r2SCAN meta-GGA gives In2AlAs2Sb (010) (Cm) (6.5 Å slab) a surface energy per unit area of 0.60 J/m2. r2SCAN meta-GGA predicts that Ba5SiI4 (121) (I4/m) has a surface energy per unit area of 0.34 J/m2. r2SCAN meta-GGA gives AgZnGaS3 (106) (I-42d) a surface energy per unit area of 0.53 J/m2. r2SCAN meta-GGA predicts that V4Ni2P3 (010) (Amm2) (15.7 Å slab) has a surface energy per unit area of 2.18 J/m2.